First-principles data

| crystal | symmetry | theory | remark | result |
|---|---|---|---|---|
| rhombohedral Sn4Se3S | No. 160 | DFT-HSE06 | - | magnetic moment 0.00 μB per formula unit |
| monoclinic Fe2PtNi | No. 10 | DFT-PBEsol | another spin order may be lower | magnetic moment 6.26 μB/formula unit |
| trigonal AcAlSi2 | No. 164 | DFT-r2SCAN | - | magnetic moment 0.00 μB per formula unit |
| rhombohedral Ta2Nb2Ru | No. 166 | DFT-r2SCAN | - | total magnetic moment 0.00 μB/formula unit |
| monoclinic MnSbSe2 | No. 11 | r2SCAN+rVV10 | - | net magnetic moment 0.00 μB per formula unit |
| orthorhombic MnFeIn | No. 62 | DFT-r2SCAN | another spin order may be lower | total magnetic moment per formula unit 6.14 μB |
| Ca2PbF6 | P-6 | DFT-HSE06 | - | M_tot 0.00 μB per formula unit |
| rhombohedral Mg3Co3B4O12 | No. 146 | DFT-r2SCAN | another spin order may be lower | total magnetic moment 2.99 μB/formula unit |
| orthorhombic CsAlTiO4 | No. 33 | r2SCAN+rVV10 | - | total magnetic moment 0.00 μB per formula unit |
| orthorhombic Ca2Rh3Bi5 | No. 72 | r2SCAN+rVV10 | - | total magnetic moment 0.00 μB per formula unit |
| orthorhombic Mg2AlSbN4 | No. 31 | DFT-r2SCAN | - | magnetic moment 0.00 μB per formula unit |
| tetragonal RbBa2SbO | No. 123 | r2SCAN+rVV10 | - | magnetic moment per formula unit 0.00 μB |